First-principles data

| formula | space group | system | theory | remark | result |
|---|---|---|---|---|---|
| La₃SbN₂ | Pmmn, No. 59 | valence-band holes | r²SCAN + spin-orbit coupling | The undoped crystal's own electrons and holes change the coefficient by 10 μV/K or more up to 10¹⁸ per cm³ at 300 K, up to 10¹⁹ at 600 K and up to 10²⁰ at 900 K, and the second set's often at heavier doping and lower temperature too. Those values hang on the gap, and on giving electrons and holes the same relaxation time. r2SCAN usually makes a gap too narrow. HSE06 gives these bands a gap of 0.25 eV | Seebeck coefficient at 600 K (doping 1e+18 per cm³) 34 μV/K; Seebeck coefficient at 600 K (doping 1e+19 per cm³) 182 μV/K; Seebeck coefficient at 600 K (doping 1e+20 per cm³) 144 μV/K |
| CsCr₃S₃ | P6₃/m, No. 176 | - | r2SCAN | - | electron effective mass 1.20 m_e |